formula, space group, system, functional, remark, result
tetragonal Cs2SbOF5, I4mm, -, HISS, doubtful, hole effective mass (harmonic mean over directions) 3.551 m₀
rhombohedral BaMg2Sb2O8, R-3, -, GGA-PBEsol, -, hole effective mass (harmonic mean over directions) 1.551 m₀; modulus of rigidity (Hill average) 32.01 GPa; aggregate Young's modulus Y (VRH) 79.05 GPa; stiffness matrix element C11 146.4 GPa; stiffness matrix element C12 61.31 GPa
rhombohedral Ca2Zn3O5, R-3m, -, vdW-DF2, doubtful, hole effective mass (harmonic mean over directions) 0.998 m₀
triclinic C10H8N2S, P-1, at 3 GPa, r²SCAN+D3(BJ), doubtful: two programs disagree under rVV10, hole effective mass (harmonic mean over directions) 2.718 m₀
monoclinic Pb4Sn2S2TeSe3, C2, -, r²SCAN, doubtful, hole effective mass (harmonic mean over directions) 0.113 m₀
Hg3Zn2S5, I-4m2, -0.5% uniaxial strain along [001], r²SCAN, -, hole effective mass (harmonic mean over directions) 0.203 m₀; total energy per atom referenced to zero strain 0.075 meV/atom; axial stress under uniaxial loading (tensile positive) -0.190 GPa
tetragonal ordered In0.2Al0.8N, I-4m2, -, HSE, doubtful, hole effective mass (harmonic mean over directions) 0.805 m₀
tetragonal ordered Na1.5Li0.5Te, P-4m2, -, r²SCAN, -, hole effective mass (harmonic mean over directions) 0.699 m₀
monoclinic Sr4O3F2, C2/m, -, PBEsol+D3, doubtful, hole effective mass (harmonic mean over directions) 2.027 m₀
SeO2, Aea2, -, rev-vdW-DF2, doubtful, hole effective mass (harmonic mean over directions) 1.573 m₀
monoclinic AgCdAlTe3, Cm, +1.6% biaxial strain in the (001) plane, HSE, doubtful, hole effective mass (harmonic mean over directions) 0.292 m₀
BiTlF6, Fm-3m, +1.2% uniaxial strain along [001], HSE, doubtful, hole effective mass (harmonic mean over directions) 0.692 m₀
orthorhombic BaSrSnO4, Cmcm, -, r²SCAN, doubtful, hole effective mass (harmonic mean over directions) 1.485 m₀
rhombohedral SrCO3, R3m, -, r²SCAN, -, hole effective mass (harmonic mean over directions) 1.874 m₀
cubic CsLiSeO4, F-43m, -, AM05, doubtful, hole effective mass (harmonic mean over directions) 2.437 m₀
orthorhombic PbSnS2, Amm2, -, rSCAN, -, hole effective mass (harmonic mean over directions) 0.216 m₀
Ga2Se3S2, Cm, -, LDA, doubtful, hole effective mass (harmonic mean over directions) 0.559 m₀
MoW3Te8, Imm2, -1% biaxial strain in the (010) plane, LAK, doubtful, hole effective mass (harmonic mean over directions) 0.505 m₀
rhombohedral MgZn3S2Te2, R3m, -, LDA, doubtful: the gap is so narrow that the bands may be inverted, hole effective mass (harmonic mean over directions) 0.257 m₀
1T-PtS2, P-3m1, -, r²SCAN+D3(BJ), doubtful, hole effective mass (harmonic mean over directions) 1.199 m₀
RbGeH3, P21/m, -, GAM, -, hole effective mass (harmonic mean over directions) 1.032 m₀
tetragonal BaTiO3, I4/m, -, AK13, -, hole effective mass (harmonic mean over directions) 2.838 m₀
monoclinic SrCaPb2TeSe2S, Pm, -, r²SCAN, -, hole effective mass (harmonic mean over directions) 0.372 m₀; highest Gamma-point phonon wavenumber of the calculated cell 203.3 cm-1; excess enthalpy over a mechanical mixture of Pm SrCaPb2TeS3 and Pm SrCaPb2TeSe3 -12.28 meV/atom
rhombohedral Pb3Zn2Se2Te3, R3m, -, TM, doubtful: the gap is so narrow that the bands may be inverted, hole effective mass (harmonic mean over directions) 0.333 m₀